First-principles data

Al₃Fe₅ in Cmmm by r²SCAN => unit cell volume 200.6 Å³, number of formula units Z 2
TiAl₃N₄ in Pm3̄m by r²SCAN => unit cell volume 69.36 Å³, number of formula units Z 1
alpha-Ge₃N₄ by PET-OMat-S (machine-learned potential) => cell volume V (Z = 4) 357.6 Å³
NbAg₂RbS₄ in I222 by r2SCAN+rVV10 => volume of the unit cell 400.2 Å³, number of atoms in the cell 16